Calculated properties

With r²SCAN+rVV10, we obtain for a-SiTaHfOx (Si:Ta:Hf = 37:33:30) (remark: a learned potential made the glass) a dens. of 5.935 g cm⁻³, a modulus of elasticity of 84.100 GPa, an average coordination number of the cations of 5.000, a mean bond length of 1.893 Å and a formation energy of -3.161 eV atom⁻¹.
Calculations on trigonal TlBaLaBr₆ in No. 163 with r²SCAN+rVV10 yield a mean Bader basin volume V_Bader of Tl of 33.9 Å³, a mean Bader basin volume V_Bader of Ba of 28.9 Å³, a mean Bader basin volume V_Bader of La of 21.8 Å³ and a mean Bader basin volume V_Bader of Br of 44.6 Å³.
Calculations on monoclinic MnAsTe₄ in No. 10 with r²SCAN+rVV10 yield a DOS(EF) (with SOC) of 0.48 per eV per atom.
With GAM, we obtain for rhombohedral InGa₃P₃Sb in No. 160 a lowest zone-centre optic mode frequency (negative when imaginary) of 46.75 cm^-1.
Calculations on MoSi2 on O-terminated diamond(001) with r²SCAN with HSE06 band edges (remark: this method failed its lab check) yield a barrier height ΦBn of 3.14 eV and a barrier height ΦBp of 2.16 eV.
With hybrid DFT (HSE06), we obtain for the (Ga_Sn–N_O) defect complex in α-SnO in No. 129 a metastable acceptor ionization energy (1-/0) of 0.60 eV, a metastable acceptor level (1-/0) below Ec of 0.02 eV, a metastable double acceptor level (2-/1-) above Ev of 0.58 eV and a metastable double acceptor level (2-/1-) below Ec of 0.03 eV.
Calculations on a-P–Te–Se (13 at.% P, 76 at.% Te and 11 at.% Se) with r²SCAN+rVV10 (remark: a learned potential made the glass) yield a mass density ρm of 5.36 g cm⁻³.
With r²SCAN+rVV10, we obtain for a Re(0001) coating on X1 oxyorthosilicate-type La₂SiO₅(−101) an interface spacing of 1.72 Å.
With r²SCAN+rVV10, we obtain for W(110) [Im-3m] deposited on cubic ZrN(100), coincidence cell 2 a work of separation W_sep of 3.20 J/m², a smallest cross-interface atomic separation of 2.31 Å and a contact potential difference of 2.79 eV.
With r²SCAN+rVV10 with HSE06 band edges, we obtain for Asᵢ in cubic ordered In₀.₈₇₅Al₀.₁₂₅As in No. 216 (in the growth that favours it most) a defect formation energy of the +3 charge state for EF at the valence band edge of 2.16 eV, a defect formation energy of the +2 charge state for EF at the valence band edge of 2.18 eV, a defect formation energy of the +1 charge state for EF at the valence band edge of 2.25 eV, a defect formation energy of the 0 charge state for EF at the valence band edge of 2.49 eV and a defect formation energy of the -1 charge state for EF at the valence band edge of 3.40 eV.
With r²SCAN with HSE06 band edges, we obtain for N on O's site in Bi2(SeO3)2(SeO4) in C2/c (site 8f at 0.21 0.4 0.02) a FWHM at 300 K of the luminescence from electron capture by a centre of charge 0 of 0.66 eV.
With DFT (r2SCAN), we obtain for orthorhombic ordered Ba₀.₄Ca₀.₆ in No. 64 an atomic volume of 53.8 Å³/atom.
With hybrid DFT (HSE06), we obtain for BiSbO4 in Pnna an E_f of -1.34 eV atom⁻¹.
Calculations on orthorhombic BaVSSe₂ in No. 38 (spins ferromagnetic) with DFT (r2SCAN) yield a net magnetic moment μ of 0.20 Bohr magnetons per atom.
With r²SCAN+rVV10, we obtain for rhombohedral NaCmTe₂ in No. 166 a hull distance of 0.0 meV/atom, a cohesion energy of 4.05 eV atom⁻¹, a crystallographic density Dx of 6.79 g cm⁻³, a net magnetic moment of 0.00 μB per formula unit and an E_form (SOC) of -1.461 eV atom⁻¹.
With DFT (r2SCAN), we obtain for AlAmTaO5 in C2/c a hull distance of 15 meV/atom, a cohesion energy of 6.71 eV atom⁻¹, a crystallographic density Dx of 8.28 g cm⁻³ and an E_form (SOC) of -3.183 eV atom⁻¹.
With DFT (r2SCAN), we obtain for tetragonal LiZr₃Ir₄ in No. 139 a PDOS(EF) of zirconium 4d orbitals per eV per atom of Zr of 0.37 and a PDOS(EF) of iridium 5d orbitals per eV per atom of Ir of 0.25.
In the lab, undoped ZrSe2 (phase not stated) shows a band gap of 1.2 eV (single crystal, 298 K, indirect, E perpendicular to c, optical transmission). Calculations on S_Se (site 2 of 2) in hexagonal ZrSe₂ in No. 186 (1 in 16) with r²SCAN+D3(BJ) yield a calculated largest Eg near the Fermi energy of 0.776 eV and a calculated E_gap (HOMO-LUMO) of 0.776 eV.
Calculations on trigonal ordered Hf₀.₅Zr₁.₅In in No. 164 with DFT (r2SCAN) yield a lowest zone-centre optic mode frequency (negative when imaginary) of 69.18 cm^-1.
With r²SCAN with HSE06 band edges, we obtain for Li_Mg in double perovskite Ca₂MgWO₆ (in the growth that favours it most) a defect formation energy of the +1 charge state for EF at the valence band edge of 0.78 eV, a defect formation energy of the 0 charge state for EF at the valence band edge of 1.66 eV and a defect formation energy of the -1 charge state for EF at the valence band edge of 2.81 eV.
Calculations on tetragonal Y₂Pt₄InSi₃ in No. 115 with DFT (r2SCAN) yield an elastic modulus c11 of 202 GPa, an elastic modulus c12 of 94.7 GPa, an elastic modulus c13 of 147 GPa, an elastic modulus c33 of 204 GPa, an elastic modulus c44 of 54.5 GPa and an elastic modulus c66 of 20.7 GPa.
With hybrid DFT (HSE06), we obtain for Al_Sb⁰ (site 1 of 4) in orthorhombic Ga₄AlAsSb₄ in No. 44 (30-atom cell, from the pure elements) (remark: doubtful: it includes the strain energy of another functional's geometry) a formation enthalpy of 2.66 eV.
Calculations on tetragonal Ba₄In₂Te₂Se₅ in No. 127 (at 300 K) with r²SCAN+rVV10 yield a phonon thermal conductivity of 1.0 W m-1 K-1, a phonon thermal conductivity of the isotopically pure crystal of 1.0 W m-1 K-1, a lattice thermal conductivity at a grain size of 100 nm of 0.79 W m-1 K-1, a lattice thermal diffusivity (D_lat) of 0.81 mm²/s, a ρc_v of 1.25 MJ/(m³ K) and a heat-capacity-weighted relative anharmonic linewidth (% of phonon frequency) of 1.8.
Calculations on monoclinic Sr₂LuBiO₆ in No. 14 with DFT-PBEsol yield an E_f of -2.52 eV atom⁻¹.
With r²SCAN+rVV10, we obtain for LaAlTe2 in Pm an atomic volume of 29.3 Å³/atom.
Calculations on cubic K₂RbIrH₆ in No. 225 with r²SCAN+D3(BJ)-ATM yield an atomic volume of 15.0 Å³/atom.
With DFT (r2SCAN), we obtain for Sr2IrPdN in P4/mmm a calculated band gap Eg of 0.00 eV.
With hybrid DFT (HSE06), we obtain for N_O in beta-V₂O₅ (site 2e at 0.44 0.25 0.32) (remark: further charges may be stable) a triple donor level (2+/3+) above Ev of 1.26 eV, a triple donor level (2+/3+) below Ec of 1.63 eV, a transition level (1-/2+) above Ev of 1.80 eV and a transition level (1-/2+) below Ec of 1.09 eV.
With r²SCAN+rVV10, we obtain for tetragonal Cs₃RbLi₃Te₃ in No. 129 a net magnetic moment μ of 0.00 Bohr magnetons per atom.
With DD-r²SCANH, we obtain for rhombohedral Ga₄B₃N₇ in No. 146 a calculated band gap Eg of 5.27 eV.
With r²SCAN+rVV10, we obtain for monoclinic Rb₂CaNpTe₄ in No. 10 an electric field gradient (EFG) Vzz at calcium nuclei of 0.49 ×10²¹ V/m², an electric field gradient asymmetry η at the calcium nucleus of 0.16, a magnitude of CQ(Ca) of 0.480 MHz and a Ca NQR frequency ν_NQR (highest line) of 0.103 MHz.
Calculations on monoclinic CaGe₄O₉ in No. 5 with GW (G0W0@r²SCAN) yield a calculated direct gap Eg,dir of 5.790 eV.